Computed values

Crystal & Space group & Case & Functional & Polycrystalline longitudinal sound velocity [km/s] & Polycrystalline transverse sound velocity [km/s] & Elastic Debye temperature θD [K] & lab value \\
\hline
cubic BaF2 & Fm-3m & - & PBEsol & 4.386 & 2.266 & 282.1 & longitudinal speed of sound = 4.35 km/s (fluorite, polycrystal), transverse speed of sound = 2.28 km/s (fluorite, polycrystal), Debye temperature = 283 K (cubic) \\
cubic indium phosphide & F-43m, #216 & P = 6 GPa & PET-OMAD-S (machine-learned potential) & 5.033 & 2.377 & 277.9 & InP (F-43m) at ambient pressure: longitudinal speed of sound = 4.99 km/s, transverse speed of sound = 3.08 km/s, Debye temperature = 422 K (300 K, calorimetric) \\
periclase (magnesium oxide) & - & applied [001]–[110] shear of +3.38% & PBEsol & 9.519 & 5.905 & 919.5 & unstrained MgO (Fm-3m): Debye temperature = 940 K (from elastic constants, low-temperature limit); unstrained MgO (periclase, Fm-3m): transverse speed of sound = 6.041 km/s (single crystal, 298 K, isotropic average from single-crystal data); unstrained MgO (rock salt, Fm-3m): longitudinal speed of sound = 9.71 km/s (polycrystal) \\
CsCl & R-3m & - & PET-OMAD-S (machine-learned potential) & 2.774 & 1.589 & 163.0 & CsCl (CsCl type, Pm-3m): longitudinal speed of sound = 2.809 km/s (298 K, Hill average from single-crystal constants, ultrasonic pulse), transverse speed of sound = 1.586 km/s (298 K, Hill average from single-crystal constants, ultrasonic pulse); CsCl (Pm-3m): Debye temperature = 175 K \\
Y3Cu2Au & P-3m1, #164 & - & PBEsol & 4.125 & 2.169 & 262.0 & - \\
L12 Pd3Au & - & - & PBEsol & 4.371 & 1.968 & 267.2 & - \\
PdGa & P213 & - & PET-OMAD-S (machine-learned potential) & 4.562 & 2.237 & 306.7 & - \\
zinc telluride & F-43m, #216 & +3% (001) biaxial strain & PBEsol & 3.714 & 2.042 & 221.8 & unstrained ZnTe (F-43m): longitudinal speed of sound = 3.8 km/s (298 K); unstrained ZnTe (zincblende, F-43m): Debye temperature = 223 K (from elastic constants, low-temperature limit) \\
MgAgSn & F-43m, #216 & - & PET-OMAD-S (machine-learned potential) & 3.687 & 1.722 & 205.0 & - \\
rock-salt KCl & Fm-3m & - & PBEsol & 3.970 & 2.220 & 235.6 & longitudinal speed of sound = 3.929 km/s (rock salt, single crystal, 298 K, Hill average of single-crystal elastic constants, ultrasonic pulse), transverse speed of sound = 2.18 km/s (sylvite), Debye temperature = 230 K (low-temperature value) \\
Ca2SeS & P4/mmm, #123 & - & PBEsol & 5.675 & 3.380 & 386.7 & - \\
ScAl2N3 & I-4m2 & -1.5% uniaxial strain along [110] & PBEsol & 9.008 & 4.508 & 664.6 & - \\